First-principles data

r2SCAN gives Ta$_{2}$Nb$_{5}$Mo$_{4}$ [C2/m] a shear modulus of 59.0 GPa, a modulus of elasticity in tension of 162 GPa, a Poisson ratio of 0.37, a theoretical density of 10.7 g/cm³, a bulk modulus of elasticity of 212 GPa and a universal elastic anisotropy index of 1.5.
r²SCAN+rVV10 gives Li$_{3}$Ba$_{2}$NbN$_{4}$ [C2/c] a shear modulus of 34 GPa and a modulus of elasticity in tension of 87 GPa.
r2SCAN predicts that Ti3V3Pd2 [Pmm2] has a shear modulus of 72.0 GPa, a modulus of elasticity in tension of 187 GPa, a Poisson ratio of 0.30, a theoretical density of 7.10 g/cm³, a bulk modulus of elasticity of 154 GPa and a universal elastic anisotropy index of 0.14.
r²SCAN+U gives RbKNaFeF$_{6}$ [F$\bar{4}$3m] a shear modulus of 29 GPa and a modulus of elasticity in tension of 72 GPa.